Computed values

Calculations on Mg2Pd2Au3 in C2/m with r²SCAN yield an energy above hull of 55 meV/atom, a cohesive energy of 3.63 eV/atom, a states at Fermi level of 0.30 per eV per atom, an unenhanced Sommerfeld coefficient of 4.97 mJ/(mol K²), a density of 12.24 g/cm³ and a formation energy with spin-orbit coupling of -0.513 eV/atom.
With r2SCAN+rVV10, we obtain for Sr2YSe3 in P-3m1 an energy above hull of 24 meV/atom, a cohesive energy of 4.97 eV/atom, a states at Fermi level of 0.25 per eV per atom, an unenhanced Sommerfeld coefficient of 3.48 mJ/(mol K²) and a density of 5.02 g/cm³.
With r2SCAN+rVV10, we obtain for Sr2LaSnSe5 in Cmc2_1 an energy above hull of 100 meV/atom, a cohesive energy of 4.54 eV/atom, a states at Fermi level of 0.23 per eV per atom, an unenhanced Sommerfeld coefficient of 4.86 mJ/(mol K²), a density of 5.27 g/cm³ and a formation energy with spin-orbit coupling of -1.754 eV/atom.
With r²SCAN, we obtain for ZrNi2Zn in Fm-3m an energy above hull of 39 meV/atom, a cohesive energy of 4.51 eV/atom, a states at Fermi level of 0.65 per eV per atom, an unenhanced Sommerfeld coefficient of 6.12 mJ/(mol K²) and a density of 8.22 g/cm³.
Calculations on Mg2TaIr3 in Cmmm with r²SCAN yield an energy above hull of 0.0 meV/atom, a cohesive energy of 6.11 eV/atom, a states at Fermi level of 0.17 per eV per atom, an unenhanced Sommerfeld coefficient of 2.34 mJ/(mol K²), a density of 14.65 g/cm³ and a formation energy with spin-orbit coupling of -0.636 eV/atom.
Calculations on WPt in Amm2 with r²SCAN yield an energy above hull of 79 meV/atom, a cohesive energy of 7.01 eV/atom, a states at Fermi level of 0.58 per eV per atom, an unenhanced Sommerfeld coefficient of 2.72 mJ/(mol K²), a density of 20.5 g/cm³ and a formation energy with spin-orbit coupling of -0.162 eV/atom.
Calculations on ZrMn6Ga2Sn4 in P6/mmm with r²SCAN yield an energy above hull of 50 meV/atom, a cohesive energy of 3.52 eV/atom, a states at Fermi level of 0.56 per eV per atom, an unenhanced Sommerfeld coefficient of 17.2 mJ/(mol K²), a density of 7.36 g/cm³ and a formation energy with spin-orbit coupling of -0.156 eV/atom.
Calculations on CoMnS2 in P-4m2 with r2SCAN+rVV10 yield an energy above hull of 160 meV/atom, a cohesive energy of 4.29 eV/atom, a states at Fermi level of 0.24 per eV per atom, an unenhanced Sommerfeld coefficient of 2.24 mJ/(mol K²) and a density of 3.91 g/cm³.